K3NaO2 (P-3m1) by B3PW91 → volume of the unit cell 358.3 Å³, number of atoms in the cell 12, volume per atom 29.85 Å³
trigonal PtBi$_{2}$ (P31m) by r²SCAN → cell volume 241.4 Å³, number of formula units Z 3, volume per atom 26.82 Å³
tin tungsten oxide (SnWO$_{5}$) (Pm) by GGA-PBE → unit-cell volume 97.96 Å³, number of atoms in the cell 7
SrZnPtO₄ (P2/m, no. 10) by GGA-PBEsol → unit-cell volume 95.73 Å³, number of formula units Z 1
Hg$_{2}$SbF$_{7}$ (C2/m) by r²SCAN+D4 → conventional cell volume (Z = 4) 728.0 Å³, volume per atom 18.20 Å³
CoNi (R-3m) by GGA-PBEsol → unit cell volume (hexagonal axes) 124.5 Å³, number of formula units Z 6
ZnAl (P63/mmc) by r²SCAN → conventional cell volume (Z = 6) 182.6 Å³
barium hafnium oxide (Ba$_{2}$Hf$_{3}$O$_{8}$) (C2/m) by r²SCAN → cell volume 423.1 Å³, number of atoms in the cell 26